Simulation summary

* C42H18F8O4 (P-1): r2SCAN+rVV10 energy above hull 314 meV/atom, cohesive energy 5.60 eV/atom, density 1.71 g/cm³
* Cs2CaYbSb2 (P-4m2): r2SCAN+rVV10 energy above hull 1 meV/atom, cohesive energy 2.93 eV/atom, density 4.75 g/cm³, formation energy with spin-orbit coupling -0.982 eV/atom
* α-BeH2 (Ibam): r2SCAN meta-GGA energy above hull 0.0 meV/atom, cohesive energy 2.91 eV/atom, density 0.78 g/cm³; vs observed: BeH2 (amorphous): density 0.65 g/cm³ (298 K)
* SrRh2F11 (I4/mcm): r2SCAN meta-GGA energy above hull 20 meV/atom, cohesive energy 3.79 eV/atom, density 3.92 g/cm³
* gamma-calcium sulphate (P6_222): r2SCAN meta-GGA energy above hull 13 meV/atom, cohesive energy 5.11 eV/atom, density 2.55 g/cm³; vs observed: density 2.57 g/cm³ (anhydrite III, hexagonal); CaSO4 (Cmcm): cohesive energy 2887.8 kJ/mol (298.15 K, enthalpy of atomisation at 298 K)
* C14H10Cl2Cu2N4 (P2_1/c): r2SCAN+rVV10 energy above hull 289 meV/atom, cohesive energy 5.05 eV/atom, density 2.10 g/cm³
* CsScSnCl6 (P312): r2SCAN+rVV10 energy above hull 60 meV/atom, cohesive energy 3.85 eV/atom, density 2.70 g/cm³, formation energy with spin-orbit coupling -2.035 eV/atom
* RbLiLa2Te4 (Cmcm): r2SCAN+rVV10 energy above hull 10 meV/atom, cohesive energy 4.29 eV/atom, density 5.03 g/cm³, formation energy with spin-orbit coupling -1.666 eV/atom
* BrF3 (Cmc21): r2SCAN+rVV10 energy above hull 0.0 meV/atom, cohesive energy 1.99 eV/atom, density 3.81 g/cm³
* Sr3CaO4 (Pm-3m): r2SCAN meta-GGA energy above hull 37 meV/atom, cohesive energy 5.35 eV/atom, density 4.64 g/cm³
* lithium zinc thiophosphate (I-4): r2SCAN meta-GGA energy above hull 0.0 meV/atom, cohesive energy 3.40 eV/atom, density 2.57 g/cm³
* NaLiMgSn (F-43m): r2SCAN meta-GGA energy above hull 11 meV/atom, cohesive energy 2.24 eV/atom, density 3.34 g/cm³, formation energy with spin-orbit coupling -0.331 eV/atom